{"formula": "Na3Mg2HgAs3", "sg": "P4/nmm, #129", "xc": "r2SCAN meta-GGA", "unit cell volume [Å³]": 418.9, "number of atoms in the cell": 18}
{"formula": "In2PAs", "sg": "P3m1, #156", "xc": "r2SCAN meta-GGA", "unit cell volume [Å³]": 108.3, "number of formula units Z": 1}
{"formula": "In8NAs7", "sg": "R3, #146", "xc": "DFT (PBEsol)", "unit cell volume (hexagonal axes, 48 atoms) [Å³]": 1143, "volume per atom [Å³]": 23.81}
{"formula": "BaMgBiBr", "sg": "R-3m, #166", "xc": "optB88-vdW", "unit cell volume (hexagonal axes, 24 atoms) [Å³]": 858.9, "volume per atom [Å³]": 35.79}
{"formula": "Y6AgS4", "sg": "Cmcm, #63", "xc": "r2SCAN meta-GGA", "unit cell volume (44 atoms) [Å³]": 1021}
{"formula": "BaHf2Al20", "sg": "Fd-3m, #227", "xc": "r2SCAN meta-GGA", "unit cell volume (Z = 8) [Å³]": 3367}
{"formula": "epsilon-CoSi", "xc": "PET-OMAD-S+D3(BJ) (machine-learned potential)", "unit cell volume (Z = 4) [Å³]": 81.78, "volume per atom [Å³]": 10.22}
{"formula": "MgAl2Te4", "sg": "R-3m", "xc": "r²SCAN+rVV10", "unit cell volume (hexagonal axes, Z = 3) [Å³]": 647.4}